We ran DFT-r2SCAN on melt-quenched amorphous Fe0.62B0.2Mo0.1W0.08 (remark: a learned potential made the glass; this method failed its lab check) and found that its vibrational thermal conductivity at 300 K is 0.69 W/(m K).
We ran DFT-r2SCAN on melt-quenched amorphous Co0.61Cr0.26Zr0.13 (remark: a learned potential made the glass; this method failed its lab check) and found that its vibrational thermal conductivity at 300 K is 0.81 W/(m K).
When melt-quenched amorphous Fe0.79P0.21 is calculated with DFT-r2SCAN (remark: a learned potential made the glass; this method failed its lab check), the vibrational thermal conductivity at 300 K is 0.87 W/(m K).